compound, space group, system, theory, surface ionization energy [eV]
rhombohedral magnesium mercury telluride (MgHgTe₂), R3m, "(101̄4) facet, outermost layer half a layer of MgHg, subsurface 2 Te, from the bulk band edges", hybrid DFT (HSE06), 5.96
monoclinic silver tin selenide (Ag₂Sn₃Se₈), C2/m, "(110) facet, slab thickness = 13.0 Å", DFT-PBEsol, 5.13
rhombohedral CsClF₆, R3̄m, "(112̄0) facet, slab thickness = 8.6 Å", SG4, 7.56
orthorhombic Ba₅Se₄S, Immm, "(001) facet, outermost layer half a layer of BaS, subsurface BaSe, from the bulk band edges", hybrid DFT (HSE06), 4.65